Formula & Space group & Theory & Result \\
\hline
CCl3F3Pb & C2/m & PET-MAD-S 1.6+D3(BJ) (machine-learned potential) & cell volume (Z = 4) 764.3 Å³ \\
Au2Pd2Sc & C2/m & DFT-r2SCAN & unit cell volume (20 atoms) 334.8 Å³; volume per atom 16.74 Å³ \\
HfGeTe4 & Cmc2_1 & rev-vdW-DF2 & volume of the unit cell 705.4 Å³; number of formula units Z 4 \\
TaTi3C3 & Cmcm & DFT-r2SCAN & unit-cell volume (Z = 4) 325.3 Å³ \\
CoW & P4/mmm & DFT-r2SCAN & unit cell volume (Z = 1) 25.70 Å³ \\
Sr7GdMn8Se8O48 & P1 & r²SCAN+U & cell volume 897.1 Å³; number of atoms in the cell 72 \\
Al3Rh2Mo & P4/mmm & DFT-PBEsol & conventional cell volume 82.32 Å³; number of atoms in the cell 6 \\
NiAgF3 & P-31m & r²SCAN+U & unit cell volume 140.8 Å³; number of formula units Z 2 \\
PtRh4Si2 & R-3m & DFT-HSE06 & conventional cell volume (hexagonal axes, Z = 3) 296.2 Å³ \\
Ta4Nb2W3 & I4/mmm & DFT-r2SCAN & unit cell volume 309.2 Å³; number of atoms in the cell 18 \\
B3 ZnO & - & DFT-PBEsol & conventional cell volume 94.73 Å³; number of formula units Z 4 \\
Sc2Ca3Si3O12 & Ia-3d & DFT-HSE06 & unit cell volume 1838 Å³; number of atoms in the cell 160 \\
K4Sn2Si3O12 & R-3c & PBE0 & cell volume (hexagonal axes, Z = 6) 1688 Å³ \\
ScY2 & Cmcm & DFT-HSE06 & unit cell volume 369.4 Å³; number of atoms in the cell 12; volume per atom 30.79 Å³ \\
Nb2Se3S3 & P-1 & DFT-r2SCAN & cell volume 344.8 Å³; number of formula units Z 2 \\
NpAs & R-3m & DFT-r2SCAN & unit cell volume (hexagonal axes, Z = 3) 158.3 Å³; volume per atom 26.38 Å³ \\